DFT results

| Crystal | Space group | Theory | Result |
|---|---|---|---|
| tetragonal Ag₂PdS₄W | P-42m | HSE06 | cell volume 211.1 Å³; number of atoms in the cell 8; volume per atom 26.39 Å³ |
| B19 IrW | Pmma | HSE12+SOC | cell volume (4 atoms) 58.72 Å³; volume per atom 14.68 Å³ |
| Bi4GeTe7 | P-3m1 | r²SCAN+rVV10 | cell volume 403.4 Å³; number of formula units Z 1; volume per atom 33.62 Å³ |
| cubic sodium auride | Fd-3m | PBE | cell volume 329.3 Å³; number of formula units Z 8 |
| tetragonal CaNNa | P4/nmm | r²SCAN | cell volume (Z = 2) 89.52 Å³ |
| monoclinic C₁₅H₈F₃NO₂ | Cc | r²SCAN+rVV10 | cell volume 1168 Å³; number of formula units Z 4 |
| rhombohedral ITaTe | R3m | r²SCAN | cell volume (hexagonal axes) 259.7 Å³; number of formula units Z 3 |
| monoclinic Cd₃MgS₂Se₂ | Cm | PET-OMat-S (machine-learned potential) | cell volume 434.7 Å³; number of atoms in the cell 16 |
| Sr2PtIn2 | C2/m | r²SCAN | cell volume (Z = 4) 587.4 Å³; volume per atom 29.37 Å³ |
| rhombohedral strontium orthoarsenate | R-3m | r²SCAN | cell volume (hexagonal axes) 542.5 Å³; number of formula units Z 3 |
| hexagonal Ag₃AsCa₃P₂ | P-6 | LDA | cell volume 171.7 Å³; number of atoms in the cell 9 |
| trigonal Co₂Mn | P-3m1 | WC | cell volume 30.21 Å³; number of formula units Z 1 |
| orthorhombic As₄CaSr₅ | Fdd2 | r²SCAN+rVV10 | cell volume 5005 Å³; number of formula units Z 16 |
| tetragonal Al₂Sc₃Zn | P4/mmm | PET-MAD-S 1.6 (machine-learned potential) | cell volume (Z = 1) 114.0 Å³ |
| triclinic Bi₃Cl₁₀Te₂ | P-1 | r²SCAN+rVV10 | cell volume 866.4 Å³; number of atoms in the cell 30 |
| rhombohedral IrMgP₂ | R3m | PBE | cell volume (hexagonal axes, Z = 3) 252.0 Å³ |